compound & symmetry & method & spin magnetic moment μ$_S$ on the hafnium atom [Bohr magnetons] & spin magnetic moment μ$_S$ on the manganese atom [Bohr magnetons] \\
\hline
C14 HfMn$_2$ & P6$_3$/mmc, #194 & rev-vdW-DF2 & 0.08 & 0.93 \\